manganese germanide (Mn8Ge) (No. 139)
functional: r2SCAN
unit-cell volume (18 atoms): 257.6 Å³

InGa3Sb2 (P-3m1)
functional: PBEsol
unit-cell volume: 135.7 Å³
number of formula units Z: 1

SbS2 (No. 164)
functional: rev-vdW-DF2
unit-cell volume (Z = 1): 70.17 Å³

beryllium oxide (BeO) (No. 136)
functional: SevenNet-0 (machine-learned potential)
unit-cell volume (8 atoms): 58.10 Å³

V4CP2N (No. 164)
functional: vdW-DF3-opt2
unit-cell volume (Z = 1): 87.45 Å³

Co5GaAl4 (P4/mmm)
functional: r2SCAN
unit-cell volume: 113.0 Å³
number of formula units Z: 1

Sc-Ru-Pd-Sn compound Sc3Ru2PdSn3 (No. 189)
functional: r2SCAN
unit-cell volume (Z = 1): 169.4 Å³

Pd-Cd-Zn compound Pd2CdZn (No. 65)
functional: r2SCAN
unit-cell volume: 124.2 Å³
number of formula units Z: 2

cobalt silicide (Co3Si) (No. 194)
functional: r2SCAN
unit-cell volume (Z = 2): 84.72 Å³

magnesium zinc yttrium silicide (MgZn3Y2Si4) (No. 69)
functional: r2SCAN
unit-cell volume: 719.6 Å³
number of formula units Z: 4

lanthanum platinum boride (LaPt2B) (No. 129)
functional: r2SCAN
unit-cell volume (8 atoms): 144.5 Å³

Lu3BO6 (No. 36)
functional: r2SCAN+rVV10
unit-cell volume: 453.6 Å³
number of formula units Z: 4

BaF2 (P6222)
functional: PBE
unit-cell volume (Z = 3): 158.1 Å³
volume per atom: 17.57 Å³

Nb-Pd compound NbPd2 (No. 69)
functional: PET-MAD-S 1.6 (machine-learned potential)
unit-cell volume (Z = 4): 191.0 Å³

gold germanide (Au7Ge) (No. 225)
functional: r2SCAN
unit-cell volume (Z = 4): 564.5 Å³
volume per atom: 17.64 Å³

In2BP3O12 (No. 176)
functional: SCAN
unit-cell volume: 451.1 Å³
number of atoms in the cell: 36
volume per atom: 12.53 Å³

L10 IrTi
functional: PBEsol
unit-cell volume (2 atoms): 29.20 Å³
volume per atom: 14.60 Å³

TaNbAsBi (No. 8)
functional: PBEsol
unit-cell volume: 314.5 Å³
number of formula units Z: 4

calcium titanium nitride (Ca7TiN6) (No. 72)
functional: r2SCAN
unit-cell volume: 916.2 Å³
number of formula units Z: 4

UNi5 (F-43m)
functional: r2SCAN
unit-cell volume: 301.4 Å³
number of formula units Z: 4

TiTaO4 (Pmma)
functional: PBEsol
unit-cell volume (Z = 2): 211.6 Å³

Pd6SiGe2 (No. 174)
functional: PBEsol
unit-cell volume: 130.4 Å³
number of formula units Z: 1

CdCu2SiSe4 (No. 82)
functional: PET-OMAD-S (machine-learned potential)
unit-cell volume (16 atoms): 352.0 Å³

Pt-Ga compound PtGa (No. 194)
functional: r2SCAN
unit-cell volume: 67.20 Å³
number of atoms in the cell: 4
volume per atom: 16.80 Å³

Ti6CSi2 (No. 189)
functional: PET-OMat-S (machine-learned potential)
unit-cell volume (Z = 1): 128.3 Å³

Ni2GeSi (P21/m)
functional: MACE-MPA-0 (machine-learned potential)
unit-cell volume: 103.1 Å³
number of formula units Z: 2
volume per atom: 12.89 Å³

BaCaCu2Si2 (P-3m1)
functional: HSE06
unit-cell volume: 136.8 Å³
number of formula units Z: 1

perovskite NiGdO3 (No. 62)
functional: r2SCAN
unit-cell volume (20 atoms): 215.0 Å³

barium lead titanium oxide (BaPbTi2O6) (No. 123)
functional: PBE
unit-cell volume (10 atoms): 128.1 Å³

lithium tantalum oxide (LiTaO2) (No. 194)
functional: r2SCAN
unit-cell volume: 75.98 Å³
number of formula units Z: 2

CdGa4O7 (C2/c)
functional: HSE06
unit-cell volume: 639.8 Å³
number of atoms in the cell: 48

rhodium sulfide (Rh2S3) (No. 167)
functional: r2SCAN
unit-cell volume (hexagonal axes): 489.9 Å³
number of formula units Z: 6